Formula; Symmetry; Case; Theory; Remark; Result
C2K2Pt; P-3m1, No. 164; -; HSE06 + SOC; -; undoped Seebeck coefficient (900 K) -94 μV/K
BiCaSe4Y; P2/m, No. 10; -; HSEsol; -; net moment 0.00 μB per atom
Cd2Se3Zn; Cmc21, No. 36; -; HSE06+D3; -; volume 25.7 Å³ per atom
In2GaAlSb4; Amm2; +1% biaxial strain in the (001) plane; DFT-r2SCAN; -; "longest distance from Sb to its first shell of neighbours 2.825 Å; strain normal to the (001) plane -1.000 %"
ScHfPtPd; F-43m; -; r²SCAN+D3(BJ)-ATM; -; volume 17.8 Å³ per atom
Ag2La2O2SeTe; P4mm, No. 99; Se vacancy defect, in the growth that favours it most; r²SCAN with HSE06 band edges; -; formation energy with Fermi level in mid gap 1.73 eV
CdPb3S3Se; R3m; -; DFT-PBEsol; -; volume 24.7 Å³ per atom
AlZn7; P-6m2, No. 187; -; PET-MAD-S 1.6 (machine-learned potential); -; lowest optical phonon at the zone centre (negative if imaginary) -35.00 cm⁻¹
Co2Pd; Pnma, No. 62; -; r²SCAN + SOC; -; spin magnetisation 1.30 T
Al10CaRu2(111) slab; Cmcm, No. 63; top layer Ca0.5Al (out of CaAl), then Al and, on the other side, top layer 0.5 Ca (out of CaAl), then 2 Al, Al, Al, 2 Al, Al, Al, 2 Ru, Al, Al, 2 Al, Al, Al, 2 Al, CaAl and Al; DFT-r2SCAN; -; "mean surface energy 1.64 J/m²; mean tensile surface stress averaged over directions 1.2 N/m"
LaSeF (lanthanum fluoride selenide); P-6m2, No. 187; conduction-band electrons; HSE06 + SOC; -; "highest power factor over relaxation time (300 K) 2.4 ×10¹⁰ W/(m K² s); highest power factor over relaxation time (600 K) 6.7 ×10¹⁰ W/(m K² s); highest power factor over relaxation time (900 K) 12 ×10¹⁰ W/(m K² s)"
amorphous Ge46Te28Se26; -; -; r²SCAN with HSE06's shift; "a learned potential made the glass; this method failed a lab check: Tauc gap, between like materials"; theoretical Tauc gap 0.602 eV
Hf3NNb; Pm-3m, No. 221; -; DFT-r2SCAN; -; "electrons per atom (filled shells, Hf 5d) 2.8; band centre from the Fermi level (filled shells, Hf 5d) -2.07 eV; electrons per atom (filled shells, Nb 4d) 4.3; band centre from the Fermi level (filled shells, Nb 4d) -1.31 eV; electrons per atom (filled shells, N 2p) 4.1; band centre from the Fermi level (filled shells, N 2p) -5.11 eV"
Ba2IrO6Y; Fm-3m, No. 225; -; DFT-r2SCAN; -; states at Fermi level with spin-orbit coupling 0.26 per eV per atom
As3SY4; I4/mmm, No. 139; -; DFT-r2SCAN; -; "plasma frequency 3.82 eV; rms Fermi velocity 8.09 ×10⁵ m/s; resistivity times mean free path 27.3 ×10⁻¹⁶ Ω m²; lowest plasma frequency 3.70 eV; highest plasma frequency 3.88 eV; resistivity times mean free path along best axis 26.2 ×10⁻¹⁶ Ω m²"
CLa2O7Si; P-1, No. 2; -; DFT-r2SCAN; -; bulk modulus 112 GPa
Ag4InY; F-43m, No. 216; -; DFT-r2SCAN; -; "nearest neighbours (Ag–Ag) 2.77 Å; nearest neighbours (Ag–In) 3.25 Å; nearest neighbours (Y–Ag) 3.25 Å"
BaO18V13; P-1, No. 2; -; r²SCAN+U; -; energy of formation -2.48 eV per atom
Sb15Se54S31 glass (at.%); -; -; r²SCAN+rVV10; -; "density 4.032 g/cm³; Young's modulus 13.825 GPa; mean bond length 2.410 Å"
olivine-type CaGaO4Y; -; -; DFT-r2SCAN; -; "energy above hull 0.0 meV/atom; cohesive energy 6.02 eV/atom; density 4.43 g/cm³"
W; Pm-3n; -; DFT-r2SCAN; -; "colour CIELAB (L*) 83; colour CIELAB (a*) 1; colour CIELAB (b*) 5; colour CIELAB (C*) 5"
CoCu2F9Rb3; Cm, No. 8; -; r²SCAN+U; -; site moments (Co) 2.59 μB
ordered Rb0.5K0.5SbS2(100) slab; C2, No. 5; 15.2 Å film; DFT-r2SCAN; -; surface ionization energy 4.65 eV
AlMg; Pmma, No. 51; -; DFT-r2SCAN; -; states at the Fermi level per eV per atom of its element (Al 3p) 0.38
BaHMgP; P63mc, No. 186; -1% biaxial strain in the (0001) plane; DFT-r2SCAN; -; "lattice constant a 4.364 Å; lattice constant c 11.07 Å; density 3.520 g/cm³; mean distance to the nearest neighbour 2.266 Å; shortest distance from H to its first shell of neighbours 1.896 Å; longest distance from H to its first shell of neighbours 1.896 Å"
Al2Ca3Ge2; Immm, No. 71; -; DFT-r2SCAN; -; "electron phonon coupling lambda 0.28; three lowest branches share of lambda 16 %; superconducting temperature 0.00 K; superconducting temperature anisotropic 0.00 K; Sommerfeld coefficient with phonon enhancement 5.1 mJ/(K² mol of formula units); states of both spins at Fermi level 0.24 per eV per atom"
AsCuGa2S2; I-4m2, No. 119; at 300 K; DFT-r2SCAN; -; "lattice thermal conductivity within one 100 nm grain (a) 5.5 W/(m K); lattice thermal conductivity within one 100 nm grain (b) 5.5 W/(m K); lattice thermal conductivity within one 100 nm grain (c) 2.5 W/(m K)"
AlS5SnSr2; Cmc21, No. 36; -; DFT-r2SCAN; -; "electrons per atom (filled shells, Al 3p) 1.6; electrons per atom (filled shells, Sn 5s) 1.6; band centre from the Fermi level (filled shells, Sn 5s) -6.48 eV; electrons per atom (filled shells, Sn 5p) 1.8; electrons per atom (filled shells, S 3p) 5.0; band centre from the Fermi level (filled shells, S 3p) -3.17 eV"
Ba4TeS3; Cmmm; -; r²SCAN+rVV10; -; mean electron mass 0.45 electron masses
Pt2Ge/Ga2AsSb(110) stack; -; -; DFT-r2SCAN; -; interface energy 0.0823 J/m²
Cd4Al6O12Se; I-43m; -; r²SCAN shifted to the HSE06 gap; -; "refractive index at long wavelengths 1.75; electronic permittivity 3.06; refractive index at 589 nm 1.79; Abbe number 28; onset of direct absorption at 1 per μm 4.12 eV; theoretical onset above band gap 0.04 eV"
AsCaFMgO4; C2/c, No. 15; substitutional Al impurity at the Mg site, in the growth that favours it most; r²SCAN with HSE06 band edges; -; "formation energy with Fermi level at valence band top (charge +1) -3.32 eV; formation energy with Fermi level at valence band top (charge -1) 6.88 eV"